formula & symmetry & method & result \\
\hline
Ba$_3$Tb$_2$O$_5$Cl$_2$ & I4/mmm & r²SCAN shifted to the HSE06 gap & refractive index at 589 nm (E ⊥ c) 1.90; refractive index n in the crystallographic c direction at λ = 589 nm 1.91 \\
Ti$_3$Fe$_2$Zn & P4/mmm & SevenNet-l3i5 (machine-learned potential) & C$_{44}$ 48.16 GPa; Poisson's ratio from the Hill-averaged bulk and shear moduli 0.357; polycrystalline longitudinal sound velocity 5.636 km s⁻¹; speed of sound (shear waves, polycrystal) 2.655 km s⁻¹; Debye temperature from elastic constants 371.8 K \\